{"compound": "2H-gallium arsenide", "system": "Ga on the As site (Ga_As), at the allowed chemical potentials that minimize its formation energy", "method": "r²SCAN with HSE06 band edges", "formation energy (EF = Eg/2) [eV]": 1.18}
{"compound": "tetragonal MoCu2Se4", "space_group": "P-42m", "system": "Mo-site vacancy (V_Mo), at the allowed chemical potentials that minimize its formation energy", "method": "r²SCAN+rVV10 with HSE06 band edges", "formation energy (EF = Eg/2) [eV]": 1.81}
{"compound": "orthorhombic copper zinc silicon selenide", "system": "Si-site Al (Al_Si), at the allowed chemical potentials that minimize its formation energy", "method": "r²SCAN with HSE06 band edges", "formation energy (EF = Eg/2) [eV]": 0.03}
{"compound": "monoclinic silver monofluorophosphate", "space_group": "C2/c", "system": "O-site N (N_O), 8f position, fractional coordinates 0.18, 0.34, 0.32, synthesis conditions most favouring the defect", "method": "r²SCAN with HSE06 band edges", "remark": "further charges may be stable", "formation energy (EF = Eg/2) [eV]": 3.80}
{"compound": "rhombohedral lanthanum aluminate", "space_group": "R-3c", "system": "O-site F (F_O), at the allowed chemical potentials that minimize its formation energy", "method": "r²SCAN with HSE06 band edges", "remark": "further charges may be stable", "formation energy (EF = Eg/2) [eV]": -0.89}
{"compound": "Sr2Zn2As3", "space_group": "C2/m", "system": "N on As's site, site 4i at 0.11 0 0.96, in the growth that favours it most", "method": "r²SCAN with HSE06 band edges", "formation energy (EF = Eg/2) [eV]": 2.62}
{"compound": "orthorhombic iridium(III) sulfide", "space_group": "Pbcn", "system": "S-site F (F_S), 4c site at fractional coordinates (0, 0.55, 0.25), growth optimized for forming this defect", "method": "r²SCAN with HSE06 band edges", "remark": "further charges may be stable", "formation energy (EF = Eg/2) [eV]": 1.04}
{"compound": "cristobalite-type BPO4", "space_group": "I-4", "system": "F on O's site, in the growth that favours it most", "method": "r²SCAN with HSE06 band edges", "formation energy (EF = Eg/2) [eV]": 1.60}
{"compound": "tetragonal AlInAg2Se4", "space_group": "I-4", "system": "In-site Mg (Mg_In), at the allowed chemical potentials that minimize its formation energy", "method": "r²SCAN+rVV10 with HSE06 band edges", "formation energy (EF = Eg/2) [eV]": 0.34}
{"compound": "YAgTe2", "space_group": "P-421m", "system": "Zr on Y's site, in the growth that favours it most", "method": "r²SCAN+rVV10 with HSE06 band edges", "formation energy (EF = Eg/2) [eV]": 0.95}
{"compound": "triclinic RbSbS2", "space_group": "P-1", "system": "Sb-site Te (Te_Sb), 2i site at (0.28, 0.99, 0.59), under the growth conditions most favorable for the defect", "method": "r²SCAN+rVV10 with HSE06 band edges", "remark": "further charges may be stable", "formation energy (EF = Eg/2) [eV]": 0.48}
{"compound": "orthorhombic TiNaCsO3", "space_group": "Cmcm", "system": "Na-site Mg (Mg_Na), at the allowed chemical potentials that minimize its formation energy", "method": "r²SCAN with HSE06 band edges", "remark": "further charges may be stable", "formation energy (EF = Eg/2) [eV]": -0.37}
{"compound": "NASICON NaSn2P3O12", "space_group": "R-3c", "system": "O-site vacancy (V_O), 36f position, fractional coordinates 0.02, 0.19, 0.91, synthesis conditions most favouring the defect", "method": "r²SCAN with HSE06 band edges", "remark": "further charges may be stable", "formation energy (EF = Eg/2) [eV]": 1.59}
{"compound": "YB3O6", "space_group": "Ibam", "system": "O vacancy, site 16k at 0.15 0.4 0.15, in the growth that favours it most", "method": "r²SCAN with HSE06 band edges", "formation energy (EF = Eg/2) [eV]": 1.79}
{"compound": "monoclinic CdSiAsP", "space_group": "Cc", "system": "As-site vacancy (V_As), at the allowed chemical potentials that minimize its formation energy", "method": "r²SCAN with HSE06 band edges", "formation energy (EF = Eg/2) [eV]": 2.36}
{"compound": "orthorhombic SnHfO4", "space_group": "Cmmm", "system": "O-site Cl (Cl_O), 4i site at (0, 0.31, 0), under the growth conditions most favorable for the defect", "method": "r²SCAN with HSE06 band edges", "remark": "further charges may be stable", "formation energy (EF = Eg/2) [eV]": 1.77}
{"compound": "calcium ferrite-type strontium indate", "system": "In-site Co (Co_In), 4c site at fractional coordinates (0.08, 0.25, 0.89), growth optimized for forming this defect", "method": "r²SCAN with HSE06 band edges", "remark": "further charges may be stable", "formation energy (EF = Eg/2) [eV]": 1.06}
{"compound": "triclinic GaZn3AgS5", "space_group": "P1", "system": "Ag-site Sr (Sr_Ag), Wyckoff 1a (0, 0, 0), at the chemical potential limit that most favors the defect", "method": "r²SCAN with HSE06 band edges", "remark": "further charges may be stable", "formation energy (EF = Eg/2) [eV]": 1.52}
{"compound": "YSc2In3Se6", "space_group": "C2/m", "system": "F on Se's site, site 4i at 0.28 0 0.8, in the growth that favours it most", "method": "r²SCAN+rVV10 with HSE06 band edges", "formation energy (EF = Eg/2) [eV]": 1.63}
{"compound": "beta-Cs2I4O11", "system": "O-site S (S_O), position 4e, fractional coordinates 0.4, 0.03, 0.61, with the crystal's decomposition phases as atomic reservoirs", "method": "r²SCAN with HSE06 band edges", "remark": "further charges may be stable", "formation energy (EF = Eg/2) [eV]": 8.04}
{"compound": "olivine-type calcium orthogermanate", "system": "H interstitial (H_i), at the allowed chemical potentials that minimize its formation energy", "method": "r²SCAN with HSE06 band edges", "formation energy (EF = Eg/2) [eV]": 0.67}
{"compound": "tetragonal MgAg2SiTe4", "space_group": "I-42m", "system": "Ag on the Mg site (Ag_Mg), at the allowed chemical potentials that minimize its formation energy", "method": "r²SCAN+rVV10 with HSE06 band edges", "formation energy (EF = Eg/2) [eV]": -0.14}
{"compound": "orthorhombic GaInBa2O5", "space_group": "Imma", "system": "In-site vacancy (V_In), at the allowed chemical potentials that minimize its formation energy", "method": "r²SCAN with HSE06 band edges", "formation energy (EF = Eg/2) [eV]": 2.59}
{"compound": "kermesite (Sb2OS2)", "space_group": "P-1", "system": "Sb on S's site, site 2i at 0.49 0.31 0.2, in the growth that favours it most", "method": "r²SCAN+rVV10 with HSE06 band edges", "formation energy (EF = Eg/2) [eV]": 1.12}